With r²SCAN+rVV10, we obtain for InGaSb₂ in I-42d, tetragonal an electron band mass of 0.02 m0. Measurements on Ga0.5In0.5Sb (alloy, F-43m) find an electron mass of 0.035 m_e (polycrystal, 5e+17 carriers per cm³, 300 K, n-type, infrared reflectivity).
Calculations on the (001) surface of Mg5ZrPd6 in Immm (ending in Mg2Pd2 over MgZrPd2) with DFT (r2SCAN) yield a Δz of surface Pd (positive away from the slab center) of -0.14 Å and a Δz of surface Mg (positive away from the slab center) of 0.07 Å.
Calculations on AlP/GaP0.6875Sb0.3125 on AlP(001) with HSE06 with spin–orbit coupling yield a CBM of GaP₀.₆₈₇₅Sb₀.₃₁₂₅ relative to AlP of 0.404 eV, a VBM of AlP relative to GaP₀.₆₈₇₅Sb₀.₃₁₂₅ of -1.550 eV, a computed band gap of AlP of 2.250 eV and a computed band gap of GaP₀.₆₈₇₅Sb₀.₃₁₂₅ of 1.104 eV.
Calculations on the (210) surface plane of mercury(II) telluride (HgTe) in F-43m, cubic with r²SCAN+rVV10 yield a surface energy γ of 0.3 J/m2.
Calculations on Ti₂IrS₆ in C2/m, monoclinic with r²SCAN+rVV10 yield a volume per atom of 19 Å³ per atom.
With r²SCAN+DMFT at 600 K with a fixed double counting, paramagnetic, we obtain for Co₆PdPt in Fm-3m, cubic (double counting: fixed, bands: r2scan, kelvin: 600) a computed paramagnetic-phase band gap from dynamical mean-field theory of 0.0 eV, a largest long-lived local moment along one axis in paramagnetic DMFT of 0.76 Bohr magnetons and a largest DMFT instantaneous on-site magnetic moment (z component) of 1.60 Bohr magnetons.
Calculations on Rb₂LiVO₄ in Cmc2₁, orthorhombic with DFT (r2SCAN) yield an energy above the convex hull of 0.0 meV/atom, an E_coh per atom of 4.83 eV atom⁻¹ and a D_calc of 3.61 g cm⁻³.
With DFT (r2SCAN), we obtain for Gd4Ga2O9 in P21/c an energy above the convex hull of 27 meV/atom, an E_coh per atom of 6.35 eV atom⁻¹ and a D_calc of 6.98 g cm⁻³.
Calculations on Sn7Se5Te2 in R-3m (on the lattice of Pb7Se5Te2) with DFT (PBEsol) yield a lowest ω_opt(Γ) (< 0 if imaginary) of -55.90 cm^-1.
With r²SCAN+U and HSE06, we obtain for Ni₂PdO₄ in Cmmm, orthorhombic a centre of the most intense infrared absorption band of 542 cm^-1, an integrated IR intensity (strongest peak) of 1225 km/mol, a sum of IR intensities of 3510 km/mol and a highest LO frequency of the IR-active modes of 661 cm^-1.
With DFT (r2SCAN), we obtain for YSc5 in R32 a free-carrier plasma frequency of 2.51 eV, a root-mean-square Fermi velocity of 2.77 ×10⁵ m/s, a ρ_0 × λ of 23.1 ×10⁻¹⁶ Ω m², a minimum plasma frequency of 2.23 eV, a maximum plasma frequency of 3.00 eV and a product of bulk resistivity and mean free path (ρ_0λ) along the optimal axis of 16.1 ×10⁻¹⁶ Ω m².
With DFT (r2SCAN), we obtain for α-cristobalite beryllium difluoride a B_0 of 9 GPa. Measurements on BeF2 (amorphous) find a bulk modulus of 19 GPa (adiabatic).
With r²SCAN with spin–orbit coupling, we obtain for mobile electrons in Zr₂TiSe₆ in C2/m, monoclinic (remark: The undoped crystal's own electrons and holes change the coefficient by 10 μV/K or more up to 10¹⁹ per cm³ at 300 K, up to 10²⁰ at 600 K and up to 10²⁰ at 900 K, and the second set's often at heavier doping and lower temperature too. Those values, of which some even have their sign reversed, hang on the gap, and on giving electrons and holes the same relaxation time. r2SCAN usually makes a gap too narrow. HSE06 gives these bands a gap of 0.47 eV) a Seebeck coefficient S at T = 300 K and doping concentration 1e+18 cm⁻³ of 18 uV/K, a Seebeck coefficient S at T = 300 K and doping concentration 1e+19 cm⁻³ of -285 uV/K, a Seebeck coefficient S at T = 300 K and doping concentration 1e+20 cm⁻³ of -208 uV/K and a Seebeck coefficient S at T = 300 K and doping concentration 1e+21 cm⁻³ of -71 uV/K.
With DFT (r2SCAN), we obtain for Cr5B3 in I4/mcm an enthalpy of formation of -0.3 eV atom⁻¹. Experimentally, it has a formation enthalpy of -248.9 kJ/mol, or -0.3225 eV/atom (tetragonal, 298 K).
With DFT (PBEsol), we obtain for In₂ScAl₂N₅ in R3m, rhombohedral a computed VBM–CBM gap of 1.1 eV.
With DFT (r2SCAN), we obtain for BaHg2TcF8 in P-1 an electron density-of-states effective mass of 20 m0, a conduction band effective density of states N_c at 300 K of 2.3e+21 cm^-3, an energy separation to the next conduction band of the same spin of 0.00 eV, a hole density-of-states effective mass of 17 m0, a valence-band effective DOS at 300 K of 1.8e+21 cm^-3 and a VB1–VB2 splitting in the spin channel of the VBM of 0.17 eV.
With r²SCAN+rVV10, we obtain for Li3Sr2PaSe6 in C2/m a V_zz(Sr) of 1.76 ×10²¹ V/m², an electric field gradient asymmetry η at the strontium nucleus of 0.63, an absolute value of the nuclear quadrupole coupling constant of strontium of 13.0 MHz, a maximum strontium nuclear quadrupole resonance (NQR) frequency of 2.09 MHz, a V_zz(Pa) of -0.86 ×10²¹ V/m² and an electric field gradient asymmetry η at the protactinium nucleus of 0.04.
Calculations on SnC₉Si₂ in P-4m2, tetragonal (uniaxial strain ε = +3.6% along [110]) with DFT (r2SCAN) yield a mean density of states in a window of roughly ±0.4 eV centred on E_F of 0.029 states/eV per atom, an E(ε) − E(0) of 14.05 meV/atom and a uniaxial stress (tension positive) of 14.90 GPa.
Calculations on IrSe2 in Pnma with r²SCAN with spin–orbit coupling (remark: The undoped crystal's own electrons and holes change the coefficient by 10 μV/K or more up to 10²¹ per cm³ at 300 K, up to 10²¹ at 600 K and up to 10²¹ at 900 K, and the second set's often at heavier doping and lower temperature too. Those values hang on the overlap, and on giving electrons and holes the same relaxation time. r2SCAN can close a real gap. HSE06 gives these bands no gap) yield an intrinsic Seebeck coefficient along the c axis at 300 K of -21 uV/K, an intrinsic Seebeck coefficient along the c axis at 600 K of -24 uV/K and an intrinsic Seebeck coefficient along the c axis at 900 K of -30 uV/K.
With DFT (r2SCAN), we obtain for Y3Mg2Pd3In in Amm2 a free-carrier plasma frequency of 3.44 eV, a root-mean-square Fermi velocity of 3.86 ×10⁵ m/s, a ρ_0 × λ of 17.7 ×10⁻¹⁶ Ω m², a minimum plasma frequency of 2.41 eV, a maximum plasma frequency of 4.79 eV and a product of bulk resistivity and mean free path (ρ_0λ) along the optimal axis of 9.84 ×10⁻¹⁶ Ω m².
Calculations on LaNiC in P4₂/mmc, tetragonal with DFT (r2SCAN) yield a Ni–C nearest-neighbor distance of 1.84 Å and a La–C nearest-neighbor distance of 2.66 Å.
Calculations on Cs2PdPoO6 in P-3m1 with DFT (r2SCAN) yield an electron density-of-states effective mass of 2.5 m0, a conduction band effective density of states N_c at 300 K of 9.9e+19 cm^-3, an energy offset of the second conduction band from the first of 0.54 eV, an effective mass of holes of 5.4 m0, a hole density-of-states effective mass of 9.6 m0 and a valence-band effective DOS at 300 K of 7.4e+20 cm^-3.
Calculations on TlYSe2 in R-3m with r²SCAN with spin–orbit coupling yield a r²SCAN bandgap including SOC of 1.41 eV.
Calculations on alluaudite NaMnFe₂(PO₄)₃ with r²SCAN+U yield a single-crystal elastic constant C44 of 53.8 GPa, a single-crystal elastic constant C55 of 61.0 GPa, a single-crystal elastic constant C66 of 36.5 GPa, a single-crystal elastic constant C15 of -1.1 GPa, a single-crystal elastic constant C25 of -0.4 GPa and a single-crystal elastic constant C35 of -19.7 GPa.
Calculations on PdGaTeO6 in C2/c (at 300 K) with DFT (r2SCAN) yield an upper cut-off frequency enclosing 50% of the integrated spectral thermal conductivity κ(ω) of 78 cm^-1 and an upper cut-off frequency enclosing 90% of the integrated spectral thermal conductivity κ(ω) of 178 cm^-1.
Calculations on CaHfN₂ in I-42d, tetragonal with DFT (PBEsol) (remark: doubtful: two programs disagree under PBEsol) yield a birefringence (n_e − n_o) of 0.050.
With r²SCAN+D3(BJ), we obtain for C₅FeO₅ in C2/c, monoclinic (at 2 GPa) a computed VBM–CBM gap of 3.8 eV.
With hybrid DFT (HSE06), we obtain for Ga₂PN in P4/mmm, tetragonal (+2.4% (001) biaxial strain, out-of-plane dimension fixed) a computed VBM–CBM gap of 0.0 eV.
Calculations on KOsOBr4 in C2/m with r²SCAN+rVV10 yield a modulus of elasticity in shear of 19.8 GPa, a Young modulus of 48.7 GPa, a ν of 0.23, a D_calc of 5.35 g cm⁻³, a bulk modulus under hydrostatic loading of 21.2 GPa and a universal anisotropy of 4.6.
Calculations on Fe₃C(110) [Pnma] on top of BaMg₂As₂(10-11) [P-3m1], coincidence cell 2 with r²SCAN+rVV10 with HSE06 band edges (remark: this method failed a lab check: a barrier's change between two metals on one substrate) yield an electron Schottky barrier of 0.392 eV and a hole Schottky barrier of 1.18 eV.
Calculations on Cu₃Zn in I4/mmm, tetragonal with DFT (r2SCAN) yield a volume per atom of 12 Å³ per atom.
Calculations on LiMgCuSn in F-43m (on the lattice of LiMgPtSn) with DFT (r2SCAN) yield a computed VBM–CBM gap of 0.0 eV.